Calculated properties

compound & symmetry & theory & remark & result \\
\hline
orthorhombic BF4Ga & Pnma, #62 & r²SCAN & - & cell volume (Z = 4) 333.6 Å³; volume per atom 13.90 Å³ \\
trigonal strontium zinc antimonide SrZn2Sb2 & P-3m1, #164 & r²SCAN & - & cell volume 136.2 Å³; number of atoms in the cell 5; volume per atom 27.23 Å³ \\
cubic Mg2NiPd intermetallic & Fm-3m, #225 & GGA-PBEsol & - & cell volume 234.2 Å³; number of atoms in the cell 16 \\
orthorhombic BGa2N2P & Imm2, #44 & N12 & - & cell volume (Z = 2) 136.2 Å³ \\
NaPt2Al & Cmcm & r2SCAN+rVV10 & - & cell volume 264.5 Å³; number of formula units Z 4 \\
Mn3Ge & Pm-3n & LDA & doubtful & cell volume 87.11 Å³; number of atoms in the cell 8; volume per atom 10.89 Å³ \\
orthorhombic Ni6GaBi intermetallic & Pmm2, #25 & GGA-PBE & - & cell volume 102.3 Å³; number of atoms in the cell 8 \\
hexagonal Hf5In intermetallic & P-62m, #189 & HSE & - & cell volume 134.2 Å³; number of atoms in the cell 6 \\
triclinic thulium bismuth oxide Tm3Bi13O24 & P1, #1 & r²SCAN & - & cell volume (40 atoms) 634.8 Å³; volume per atom 15.87 Å³ \\
TaMnCoAl & F-43m & SevenNet-0 (machine-learned potential) & - & cell volume 213.5 Å³; number of formula units Z 4; volume per atom 13.35 Å³ \\
cubic Lu15Co16Ni17 intermetallic & F-43m, #216 & r²SCAN & - & cell volume 2761 Å³; number of atoms in the cell 192 \\
Au3InAl2 & P4/mmm & optB88-vdW & - & cell volume 112.0 Å³; number of formula units Z 1 \\
orthorhombic Nb3W intermetallic & Pmma, #51 & r²SCAN & - & cell volume (8 atoms) 138.7 Å³ \\
orthorhombic C2HfSi & Pmc2_1, #26 & r2SCAN50 & - & cell volume 98.85 Å³; number of atoms in the cell 8 \\
triclinic C6H10N22O4 & P-1, #2 & HSE06+D3(BJ) & - & cell volume (42 atoms) 427.4 Å³; volume per atom 10.18 Å³ \\
Zn5SeS4 & I-4 & r2SCANh & - & cell volume (20 atoms) 403.2 Å³; volume per atom 20.16 Å³ \\